BaCa2ZnSe4 [Cmcm, no. 63] by r2SCAN+rVV10 → B 48 GPa